First-principles data

Within r2SCAN meta-GGA, LiMgAsO4 (space group Pnma) (remark: without LO-TO splitting) is found to have a highest Γ-point phonon frequency of 903 cm-1.

MgFeP2O7 (space group P-1) was studied in r2SCAN+U (remark: without LO-TO splitting), where its highest Γ-point phonon frequency equals 1171 cm-1.

Within PET-OMat-S (machine-learned potential), Ag1 Cu1 La2 Si2 (space group P-6m2) (remark: without LO-TO splitting) is found to have a highest Γ-point phonon frequency of 291 cm-1.

Al1 In1 N4 Sc2 (space group Cmmm) was studied in DFT (PBEsol) (remark: without LO-TO splitting), where its highest Γ-point phonon frequency equals 656 cm-1.